Computed values

Task: estimate the DFT (PBEsol) result for Y2LuAlO6 (space group #148).
Answer: lowest optical-branch frequency at the BZ center (negative for an imaginary mode) 136.6 cm-1, average electronic part of the relative permittivity 4.326, κl,avg (300 K) 5.755 W m-1 K-1, κ_lat ⊥ c at room temperature 6.226 W m-1 K-1, lattice thermal conductivity in the c direction at room temperature 4.814 W m-1 K-1 and κl,avg (300 K, no isotope scattering) 5.756 W m-1 K-1

Q: What does r2SCAN meta-GGA give for CaYPd2P2 (space group P-3m1)?
A: The Pd–P nearest-neighbor distance is 2.37 Å, the Y–P nearest-neighbor distance is 3.03 Å and the Ca–Pd nearest-neighbor distance is 3.11 Å.

Q: What does HSE06 hybrid DFT give for Bi2O2S (space group Pnnm)?
A: The calculated energy gap is 1.6 eV.

Q: What does HSE06+SOC give for a GaAs0.8125P0.0625Sb0.125/Ge heterostructure, strained to GaAs (110)?
A: The valence band offset ΔEv (positive if lower in the second layer) is -0.391 eV, the calculated band gap of the first layer is 1.129 eV and the calculated band gap of the second layer is 0.711 eV.

Q: What does r2SCAN+rVV10 give for ordered Sn0.25Ge0.75Se (space group #8) (remark: doubtful)?
A: The effective mass of electrons is 0.45 m0.

Task: estimate the DFT-LDA result for Pb3Sb8 (space group #166).
Answer: compression modulus 47 GPa

Q: What does r2SCAN+rVV10 give for δ-GaSe (at 300 K)?
A: The third-order anharmonic force in classically sampled thermal configurations as a percent of the harmonic force is 17, the percentage contribution of four-phonon processes to the scattering of heat-carrying phonons is 9 and the 100 × κC/(κP + κC) is 0.00.

Q: What does r2SCAN meta-GGA give for Au2Zn7 (space group #164)?
A: The DOS(EF) is 0.20 per eV per atom.

Task: estimate the r2SCAN+rVV10 result for LiPaCl5 (space group #15).
Answer: me* (DOS) 25 m0, conduction-band effective DOS at room temperature 3.2e+21 cm⁻³, energy distance to the next-lowest conduction band with the same spin orientation 0.13 eV, valence-band density-of-states effective mass 32 m0, effective density of states at the valence band edge at room temperature 4.6e+21 cm⁻³ and splitting between the top valence band and the next same-spin band 2.86 eV

Q: What does r2SCAN+U give for MnFe2IrO6 (space group #2)?
A: The formation energy from the elements is -1.5 eV per atom.

Task: estimate the r2SCAN+rVV10 shifted to the HSE06 gap result for KSnAsS5 (space group #55).
Answer: n(0) 2.39, high-frequency dielectric constant 5.73, optical constant n at 589 nm 2.58, long-wavelength birefringence 0.024, Δn at 589 nm 0.021 and photon energy at which the direct absorption coefficient reaches 1 μm⁻¹ 2.67 eV

Task: estimate the r2SCAN+rVV10 result for BaHfSb2 (space group #166).
Answer: worst-axis ρ0λ 75.0 ×10⁻¹⁶ Ω m²

Task: estimate the r2SCAN+rVV10 result for Y5GaTe4 (space group #87).
Answer: Te 5s PDOS per atom integrated over occupied states 1.6, centre of gravity of the occupied Te 5s states with respect to the Fermi energy -12.71 eV, Te 5p PDOS per atom integrated over occupied states 4.5 and centre of gravity of the occupied Te 5p states with respect to the Fermi energy -4.36 eV

Task: estimate the r2SCAN meta-GGA result for La3InTe2 (space group #12).
Answer: net magnetization 0.0 μB per atom

Q: What does HSE06+SOC give for electron transport in Ba2SrGa2As4 (space group #12)?
A: The maximum S²σ/τ at room temperature is 11 ×10¹⁰ W/(m K² s), the maximum S²σ/τ at 600 K is 25 ×10¹⁰ W/(m K² s) and the maximum S²σ/τ at 900 K is 37 ×10¹⁰ W/(m K² s).

Q: What does r2SCAN meta-GGA give for the (001) surface of MoTe2O7 (space group #14) (terminated by O over MoO2, from the bulk band edges)?
A: The surface EA is 4.8 eV.

Q: What does r2SCAN+rVV10 give for LiMn3Se2S4 (space group #164)?
A: The Mn–S nearest-neighbor distance is 2.37 Å, the Mn–Se nearest-neighbor distance is 2.47 Å and the Li–S nearest-neighbor distance is 2.57 Å.

Q: What does DD-RSH-CAM give for an interstitial hydrogen atom in H-type La2Si2O7?
A: The (+/-) CTL above the VBM is 5.55 eV and the (+/-) CTL below the CBM is 2.98 eV.

Task: estimate the DFT (PBEsol) result for LaPt2ZnSi2 (space group P-3m1).
Answer: lowest optical-branch frequency at the BZ center (negative for an imaginary mode) 73.73 cm-1, ρab (phonon-limited, 300 K) 42.16 micro-ohm cm, e-ph resistivity at room temperature (I ∥ c) 84.45 micro-ohm cm, electron-phonon coupling parameter 1.211 and electron mean free path at room temperature 2.889 nm

Task: estimate the r2SCAN meta-GGA result for Cr2AlC (space group R-3m).
Answer: Cr-projected ⟨ωph⟩ 258 cm-1, Al-projected ⟨ωph⟩ 240 cm-1 and C-projected ⟨ωph⟩ 614 cm-1

Q: What does DFT (PBEsol) give for La2SSeH2 (space group P-3m1) (on the lattice of Y2SSeH2)?
A: The lowest optical-branch frequency at the BZ center (negative for an imaginary mode) is 127.4 cm-1, the average electronic part of the relative permittivity is 8.892, the direction-averaged n(0) is 2.982 and the Δn (ne − no) is -0.048.

Q: What does r2SCAN meta-GGA give for ZrMnSi (space group #62)?
A: The compression modulus is 128 GPa.

Q: What does DFT (PBEsol) give for Be4Si3CN8 (space group #5)?
A: The lowest optical-branch frequency at the BZ center (negative for an imaginary mode) is 189.9 cm-1, the average electronic part of the relative permittivity is 4.602 and the direction-averaged n(0) is 2.145.

Task: estimate the r2SCAN meta-GGA result for ScMnPt2 (space group #123).
Answer: compression modulus 164 GPa